DFT results

| formula | space group | theory | real permittivity ε′ at 633 nm | imaginary part of the dielectric function at 633 nm |
|---|---|---|---|---|
| Hf3Bi | Cmcm | r2SCAN | 4.2 | 23 |
| BaMgTl | P4/nmm | r2SCAN | 1.4 | 14 |
| Pd2TiGe | I4/mmm | r2SCAN | 6.7 | 30 |
| Sc4NbRh5 | P4/mmm | r2SCAN | -5.7 | 13 |
| SrPd5Bi2 | Immm | r2SCAN | -5.5 | 16 |
| Y2PdAgGa4 | Amm2 | r2SCAN | -0.31 | 19 |
| ZrIn2 | I4_1/amd | r2SCAN | 4.9 | 25 |
| LiNbOsAl | F-43m | r2SCAN | 5.0 | 18 |
| CeCo2Ge2 | I4/mmm | r2SCAN | 0.10 | 14 |
| U2Co2Sn | P4/mbm | r2SCAN | 1.6 | 28 |
| In4I4Br | C2/m | r2SCAN+rVV10 | 8.1 | 0.53 |
| LaCoC2 | Amm2 | r2SCAN | 8.6 | 13 |
| NiPd3As2 | Ibam | r2SCAN | -0.66 | 14 |
| MgTi2Pd8 | C2/m | r2SCAN | 0.77 | 28 |
| WNi4Ru | F-43m | r2SCAN | -7.8 | 37 |
| Mg3Pt2Zn2 | C2/m | r2SCAN | -13 | 6.1 |
| Sc4RuCu2 | R-3m | r2SCAN | 1.3 | 15 |
| Rh3As2 | P-4m2 | r2SCAN | 12 | 25 |
| ZrNiAg | P4/nmm | r2SCAN | 11 | 22 |
| Ca2NiCuN | P4/mmm | r2SCAN | 2.2 | 12 |
| Sc3RhInAl2Ge2 | Amm2 | r2SCAN | 10 | 19 |
| Hf2CuZn | Amm2 | r2SCAN | -3.8 | 14 |
| CsNaAu | I4/mmm | r2SCAN | -1.9 | 1.6 |
| CaFe2Al9 | P6/mmm | r2SCAN | 17 | 35 |